Calculated properties

PtPdRuTa (Pmmm, orthorhombic); r²SCAN; cell volume V (Z = 1): 60.00 Å³
Pt4SiGe3 (Pm, monoclinic); GGA-PBEsol; volume of the conventional unit cell (8 atoms): 126.9 Å³; volume per atom: 15.86 Å³
NiCoW2Nb4 (R-3m, rhombohedral); LDA; unit cell volume (hexagonal axes): 360.7 Å³; number of formula units Z: 3
spinel Si3N4; LAK; cell volume: 463.6 Å³; number of atoms in the cell: 56
GaInLu2Se6 (P-3m1, trigonal); PET-MAD-S 1.6 (machine-learned potential); unit cell volume (10 atoms): 277.5 Å³; volume per atom: 27.75 Å³
AlHgPSe (R3m, rhombohedral); WC; volume of the conventional unit cell (hexagonal axes, 12 atoms): 287.2 Å³
SnNiGe (F-43m, cubic); HISS; volume of the conventional unit cell (12 atoms): 207.3 Å³; volume per atom: 17.27 Å³
Co2NiSi6 (I4/mmm); revPBE; unit cell volume (Z = 2): 237.2 Å³; volume per atom: 13.18 Å³